Computed values

- Ir₂GdSi₂ in P4/nmm: r2SCAN meta-GGA energy above hull 32 meV/atom, cohesive energy 6.64 eV/atom, states at Fermi level 0.41 per eV per atom, unenhanced Sommerfeld coefficient 4.85 mJ/(mol K²), density 11.87 g/cm³, formation energy with spin-orbit coupling -1.112 eV/atom
- Zn₄Ca₅ in C2/m: r2SCAN meta-GGA energy above hull 23 meV/atom, cohesive energy 2.01 eV/atom, states at Fermi level 0.77 per eV per atom, unenhanced Sommerfeld coefficient 16.29 mJ/(mol K²), density 3.07 g/cm³
- Pt₃Co₁₃ in P6̄m2: r2SCAN meta-GGA energy above hull 40 meV/atom, cohesive energy 4.95 eV/atom, states at Fermi level 0.82 per eV per atom, unenhanced Sommerfeld coefficient 31.0 mJ/(mol K²), density 11.95 g/cm³, formation energy with spin-orbit coupling -0.046 eV/atom
- BiK₃O₄ in P1̄: r2SCAN meta-GGA isochoric heat capacity (50 K) 52.0 J/(mol K), isochoric heat capacity (100 K) 107.2 J/(mol K), isochoric heat capacity (200 K) 153.6 J/(mol K), isochoric heat capacity (298 K) 173.6 J/(mol K), isochoric heat capacity (600 K) 192.0 J/(mol K), isochoric heat capacity (1000 K) 196.8 J/(mol K)
- Sc₅YN₆ in C2/m: r2SCAN meta-GGA isochoric heat capacity (50 K) 13 J/(mol K), isochoric heat capacity (100 K) 73 J/(mol K), isochoric heat capacity (200 K) 179 J/(mol K), isochoric heat capacity (298 K) 230 J/(mol K), isochoric heat capacity (600 K) 280 J/(mol K), isochoric heat capacity (1000 K) 292 J/(mol K)
- Y₃VO₈H₃ in P2₁/m: r2SCAN+U isochoric heat capacity (50 K) 28 J/(mol K), isochoric heat capacity (100 K) 96 J/(mol K), isochoric heat capacity (200 K) 200 J/(mol K), isochoric heat capacity (298 K) 256 J/(mol K), isochoric heat capacity (600 K) 320 J/(mol K), isochoric heat capacity (1000 K) 340 J/(mol K)
- Zn₁₅Pd₂Ba₂ in R3̄m: r2SCAN meta-GGA energy above hull 71 meV/atom, cohesive energy 2.06 eV/atom, states at Fermi level 0.29 per eV per atom, unenhanced Sommerfeld coefficient 13.1 mJ/(mol K²), density 7.36 g/cm³
- WPt2Co in Cmcm: PBEsol+DMFT electronic heat capacity coefficient γ 16.060 mJ/(mol K²)